## LaPdAs [P63/mmc]
r2SCAN meta-GGA results
R at λ = 450 nm: 38 %
R at λ = 550 nm: 47 %
R at λ = 633 nm: 51 %
R at λ = 650 nm: 52 %

## Mn2FeV3(PO4)6 [P1, No. 1]
r2SCAN+U results
shear modulus of elasticity: 58.3 GPa
elastic modulus: 154 GPa
Poisson's ratio (μ): 0.32
ρ: 3.37 g/cm^3
bulk modulus: 144 GPa
A^U: 0.15

## As4O6 [Cmcm]
a fit to the RPA's screening (on r2SCAN's bands) results
range-separation parameter μ: 1.21 Å⁻¹

## Ba2MgMoO6 [Fm-3m, No. 225], O vacancy, in the growth that favours it most
r2SCAN with HSE06 band edges results
remark: further charges may be stable
formation energy (charge +2, Fermi level at VBM): -4.91 eV
formation energy (charge +1, Fermi level at VBM): -2.43 eV

## Ge3Sb2O9 [P63/m, No. 176], p-type transport
HSE06+SOC results
Seebeck coefficient at 600 K and a carrier concentration of 1e+18 cm⁻³: 646 μV/K
Seebeck coefficient at 600 K and a carrier concentration of 1e+19 cm⁻³: 448 μV/K
Seebeck coefficient at 600 K and a carrier concentration of 1e+20 cm⁻³: 255 μV/K
Seebeck coefficient at 600 K and a carrier concentration of 1e+21 cm⁻³: 93 μV/K

## C12H12Br2N4O3 [P21, No. 4]
HSE06 hybrid DFT results
theoretical Eg (direct): 4.40 eV
theoretical band gap including spin-orbit coupling: 4.39 eV

## Sr2Cu2Zn3 [C2/m]
r2SCAN meta-GGA results
remark: metallic, and in good metals electrons carry most of the heat
ratio of bulk to shear moduli (K/G): 2.20
longitudinal sound velocity: 3.87 km s⁻¹
transverse elastic wave velocity vt: 2.06 km s⁻¹
vm: 2.30 km s⁻¹
Debye temperature: 248 K
amorphous limit of the lattice thermal conductivity: 0.58 W/m·K

## GeSeS [P21/c, No. 14]
HSE06+D3 results
theoretical Eg (direct): 2.87 eV
theoretical band gap including spin-orbit coupling: 2.47 eV
ρ: 4.15 g/cm^3
energy relative to competing phases: 6 meV/atom
experimental value: GeSeS (α): density 4 g/cm³